Computed values

With r2SCAN with HSE06 band edges, we obtain for a Vac$_\text{Ge}$ center in orthorhombic strontium orthogermanate in Fddd, #70 (remark: further charges may be stable) a transition level above valence band (0/-2) of 3.20 eV, a transition level below conduction band (0/-2) of 2.03 eV, a transition level above valence band (-3/-4) of 4.48 eV and a transition level below conduction band (-3/-4) of 0.75 eV.